Simulation summary

Ba2MgZn2 in C2/c by r2SCAN → electric field gradient Vzz at Ba 6.68 ×10²¹ V/m², barium electric field gradient (EFG) asymmetry parameter 0.38, Ba quadrupolar coupling constant CQ (absolute value) 38.1 MHz, frequency of the uppermost Ba NQR line 19.5 MHz, electric field gradient Vzz at Mg 0.45 ×10²¹ V/m², magnesium electric field gradient (EFG) asymmetry parameter 0.81
GaGeO3 in P-31m, (0001) facet, Ge-terminated, with 3 O beneath, from the bulk band edges by HSE06 → surface EA 3.02 eV
Rb2CuTaTe4 in Fddd by r²SCAN+rVV10 → E_form -0.74 eV atom⁻¹
Ti3As in P42/n by r2SCAN → electric field gradient Vzz at As 2.24 ×10²¹ V/m², arsenic electric field gradient (EFG) asymmetry parameter 0.73, As quadrupolar coupling constant CQ (absolute value) 16.8 MHz, frequency of the uppermost As NQR line 9.15 MHz